DFT results

When PbCl4 (I-42m) is calculated with vdW-DF-cx, the volume of the unit cell (10 atoms) is 321.4 Å³.
When PbCrO4 (P21/c) is calculated with PBE+D3 (remark: D3 may have made this false), the volume of the unit cell is 356.6 Å³ and the number of atoms in the cell is 24.
We ran MACE-MPA-0 (machine-learned potential) on CsAuHgTe2 (Cmme) and found that its volume of the unit cell is 794.7 Å³, its number of atoms in the cell is 20 and its volume per atom is 39.73 Å³.
When RbAgGaF6 (C2, no. 5) is calculated with GGA-PBEsol, the volume of the unit cell (Z = 2) is 318.5 Å³ and the volume per atom is 17.70 Å³.